Simulation summary

MACE-MPA-0 (machine-learned potential) gives CdHgBe2S4 (space group I-42m) a conventional cell volume of 316.4 Å³ and a number of formula units Z of 2.
r²SCAN gives ZnAl2SiO6 (space group Imma) a cell volume V of 751.2 Å³ and a number of atoms in the cell of 80.
r²SCAN predicts that Sc2O2(OH)F (space group Pm) has a conventional cell volume (Z = 1) of 75.53 Å³.
GGA-PBEsol gives TiBiO3 (space group Pm-3m) a unit cell volume of 60.25 Å³ and a number of atoms in the cell of 5.
r²SCAN predicts that Cs2RbMg12As9 (space group Cmmm) has a volume of the conventional unit cell of 1283 Å³ and a number of atoms in the cell of 48.
rev-vdW-DF2 gives Hf5S6Te4 (space group P3m1) a unit cell volume of 376.3 Å³ and a number of formula units Z of 1.
DFT-LDA gives ZrNbGa4 (space group F-43m) a unit-cell volume (24 atoms) of 372.5 Å³ and a volume per atom of 15.52 Å³.
SevenNet-l3i5 (machine-learned potential) predicts that Nb4CN3 (space group Amm2) has a conventional cell volume of 179.7 Å³ and a number of formula units Z of 2.
HSE gives Y3IrO6 (space group P2_1/c) a unit cell volume (20 atoms) of 252.6 Å³ and a volume per atom of 12.63 Å³.
GGA-PBEsol gives AgAlSeS (space group I2_12_12_1) a cell volume V of 357.0 Å³ and a number of atoms in the cell of 16.
r²SCAN+U gives Ba4NiTa10O30 (space group C2) a conventional cell volume of 1210 Å³ and a number of formula units Z of 2.
DFT-LDA gives NaSrGaF6 (space group P312) a volume of the unit cell of 124.3 Å³ and a number of formula units Z of 1.
GGA-PBE predicts that TiCu4Ag (space group F-43m) has a cell volume (24 atoms) of 327.4 Å³.
r²SCAN gives Ba2AuAs (space group Fm-3m) a cell volume of 508.0 Å³ and a number of atoms in the cell of 16.
r²SCAN predicts that Au2PbHfO4 (space group P-3m1) has a volume of the unit cell of 131.2 Å³ and a number of atoms in the cell of 8.
PET-OMAD-S (machine-learned potential) gives Sn4Cd3PbSe2Te6 (space group Pm) a unit cell volume of 455.3 Å³ and a number of atoms in the cell of 16.